Calculated properties

AcBiF6 (Pm-3, no. 200) / r2SCAN / cell volume V: 101.7 Å³ / number of atoms in the cell: 8
TaWMoP3 (P-6, no. 174) / LDA / conventional cell volume: 86.25 Å³ / number of atoms in the cell: 6
NbPO5 (C2/c, no. 15) / r2SCAN / cell volume (56 atoms): 661.4 Å³
MgSiO3 (Ibam) / MACE-MPA-0+D3(BJ) (machine-learned potential) / unit-cell volume: 568.0 Å³ / number of formula units Z: 8 / volume per atom: 14.20 Å³
FeAl7W8O32 (Cm) / r2SCAN+U / unit-cell volume (Z = 2): 961.9 Å³ / volume per atom: 10.02 Å³
Cr3C2 (R-3c, no. 167) / LDA / conventional cell volume (hexagonal axes): 268.5 Å³ / number of atoms in the cell: 30
IrRe3 (Pm-3m) / r2SCAN / volume of the unit cell: 58.05 Å³ / number of formula units Z: 1 / volume per atom: 14.51 Å³
Ti3PdNi2 (P4/mmm, no. 123) / PBEsol / volume of the unit cell (6 atoms): 81.93 Å³
CoSnF6 (R-3, no. 148) / r2SCAN / unit cell volume (hexagonal axes): 320.2 Å³ / number of atoms in the cell: 24
CsCrP2S7 (C2) / r2SCAN / volume of the conventional unit cell: 575.0 Å³ / number of atoms in the cell: 22
GaAl5PSb4As (Pm) / PBE / cell volume V (12 atoms): 327.3 Å³
SrSc3Mg2 (P-6m2, no. 187) / r2SCAN+rVV10 / unit cell volume: 164.7 Å³ / number of formula units Z: 1